Calculations on HfPd9Ga2 (P4/mmm) with r²SCAN yield a volume of 15.1 Å³/atom. With r²SCAN, we obtain for Fe2Pt9Ga (P4/mmm) a log moment slope with log volume of 0.29 and a hydrostatic bulk modulus of 246 GPa. With r²SCAN, we obtain for Hf4Ni15Ga (P4/mmm) a nearest neighbours (Ni–Ga) of 2.49 Å, a nearest neighbours (Ni–Ni) of 2.49 Å and a nearest neighbours (Hf–Ni) of 2.59 Å. Calculations on La2Rh3IrSi4 (P-4m2) with r²SCAN yield an electrons per atom (filled shells, Ir 5d) of 8.0, a band centre from the Fermi level (filled shells, Ir 5d) of -3.43 eV, an electrons per atom (filled shells, Si 3p) of 2.7 and a band centre from the Fermi level (filled shells, Si 3p) of -3.66 eV. With r²SCAN, we obtain for the (110) surface of Sr6Sn2N (Fm-3m) a surface energy of 0.67 J/m2. Calculations on MnVP2O7 (C2) with r2SCAN+U yield a bulk over shear modulus of 2.24, a longitudinal sound speed of 7.48 km/s, a transverse sound speed of 3.96 km/s, a mean sound speed of 4.42 km/s, a Debye temperature of 586 K and a minimum lattice thermal conductivity of 1.7 W/(m K). Calculations on C6H9N2O5P (Cc) with r2SCAN+rVV10 yield a mean electron effective mass of 11.00 m_e. Calculations on Nb2Co3Ir3 (Amm2) with r²SCAN yield a states at Fermi level with spin-orbit coupling of 0.59 per eV per atom and a cohesive energy with spin-orbit coupling of 6.08 eV/atom.